Computed values

HfMoGa (No. 74) was studied in r2SCAN, where its rigidity modulus equals 86.7 GPa, its elastic modulus equals 222 GPa, its Poisson's ratio (μ) equals 0.28, its D_calc equals 11.1 g/cm^3, its bulk modulus of elasticity equals 170 GPa and its universal elastic anisotropy index equals 0.19.
Y3AgAu (Cmcm) was studied in r2SCAN, where its rigidity modulus equals 33.5 GPa, its elastic modulus equals 86.3 GPa, its Poisson's ratio (μ) equals 0.29, its D_calc equals 7.48 g/cm^3, its bulk modulus of elasticity equals 68.5 GPa and its universal elastic anisotropy index equals 0.04.
Within r2SCAN, LaCu4Au (F-43m) is found to have a rigidity modulus of 30.5 GPa, an elastic modulus of 84.0 GPa, a Poisson's ratio (μ) of 0.38, a D_calc of 10.3 g/cm^3, a bulk modulus of elasticity of 114 GPa and a universal elastic anisotropy index of 0.02.
Ca2YMg9 (No. 166) was studied in r2SCAN, where its rigidity modulus equals 22.6 GPa, its elastic modulus equals 56.2 GPa, its Poisson's ratio (μ) equals 0.24, its D_calc equals 2.03 g/cm^3, its bulk modulus of elasticity equals 36.5 GPa and its universal elastic anisotropy index equals 0.21.
Rb2Na3Lu5O10 (R-3m) was studied in r2SCAN, where its rigidity modulus equals 53 GPa and its elastic modulus equals 134 GPa.
Sr7GeN6 (No. 60) was studied in r2SCAN, where its rigidity modulus equals 42.1 GPa, its elastic modulus equals 105 GPa, its Poisson's ratio (μ) equals 0.24, its D_calc equals 4.87 g/cm^3, its bulk modulus of elasticity equals 67.1 GPa and its universal elastic anisotropy index equals 0.13.
Tb2Pd5Ge2 (P4/mmm) was studied in r2SCAN, where its rigidity modulus equals 48 GPa and its elastic modulus equals 129 GPa.
YMg4Pd5 (No. 123) was studied in r2SCAN, where its rigidity modulus equals 29.6 GPa, its elastic modulus equals 80.8 GPa, its Poisson's ratio (μ) equals 0.36, its D_calc equals 7.07 g/cm^3, its bulk modulus of elasticity equals 96.1 GPa and its universal elastic anisotropy index equals 2.6.
BiMg2O2(PO4) (No. 62) was studied in r2SCAN, where its rigidity modulus equals 51.7 GPa, its elastic modulus equals 132 GPa, its Poisson's ratio (μ) equals 0.28, its D_calc equals 5.20 g/cm^3, its bulk modulus of elasticity equals 94.7 GPa and its universal elastic anisotropy index equals 0.85.
Mo4Ge3Si5 (P4/nmm) was studied in r2SCAN, where its rigidity modulus equals 178 GPa and its elastic modulus equals 412 GPa.
NdCuAl (No. 189) was studied in r2SCAN, where its rigidity modulus equals 34.5 GPa, its elastic modulus equals 90.0 GPa, its Poisson's ratio (μ) equals 0.30, its D_calc equals 6.36 g/cm^3, its bulk modulus of elasticity equals 75.8 GPa and its universal elastic anisotropy index equals 0.63.
Na3PtO4 (No. 13) was studied in r2SCAN, where its rigidity modulus equals 50 GPa and its elastic modulus equals 124 GPa.
ScTaNi4Al2 (No. 123) was studied in r2SCAN, where its rigidity modulus equals 65.3 GPa, its elastic modulus equals 173 GPa, its Poisson's ratio (μ) equals 0.33, its D_calc equals 7.98 g/cm^3, its bulk modulus of elasticity equals 167 GPa and its universal elastic anisotropy index equals 0.47.
Within r2SCAN, Mn4Fe3Al (No. 12) is found to have a rigidity modulus of 67 GPa and an elastic modulus of 165 GPa.
Within r²SCAN+rVV10, Cs3Lu2Sc7Te12 (No. 12) is found to have a rigidity modulus of 25 GPa and an elastic modulus of 64 GPa.
SmB6O8[B(OH)3](OH)5 (P-1) was studied in r²SCAN+rVV10, where its rigidity modulus equals 24.1 GPa, its elastic modulus equals 60.4 GPa, its Poisson's ratio (μ) equals 0.26, its D_calc equals 2.85 g/cm^3, its bulk modulus of elasticity equals 33.5 GPa and its universal elastic anisotropy index equals 3.9.